Computed values

## Ag5Cu2Au in Pm, #6
MACE-MPA-0 (machine-learned potential) results
unit cell volume (Z = 1): 133.2 Å³

## ZnNpO4 in Cmmm
r²SCAN results
unit cell volume: 147.7 Å³
number of atoms in the cell: 12

## ZrTi2VSi4 in Pmmm, #47
RPBE results
unit cell volume: 123.0 Å³
number of formula units Z: 1

## CaBi in P63/mmc, #194
r2SCAN+rVV10 results
unit cell volume: 136.8 Å³
number of atoms in the cell: 4

## Zr4NiGe in P4/mcc, #124
r²SCAN results
unit cell volume: 232.2 Å³
number of formula units Z: 2

## Li8Na4Hg3Pb in Pm-3m, #221
PET-OMat-S (machine-learned potential) results
unit cell volume (Z = 1): 335.6 Å³
volume per atom: 20.97 Å³

## NbTi2AlB in P4/mmm, #123
PET-MAD-S 1.6 (machine-learned potential) results
unit cell volume: 78.25 Å³
number of atoms in the cell: 5
volume per atom: 15.65 Å³

## InGeTe3 in P-31m, #162
r2SCAN+D3(BJ) results
unit cell volume: 319.4 Å³
number of atoms in the cell: 10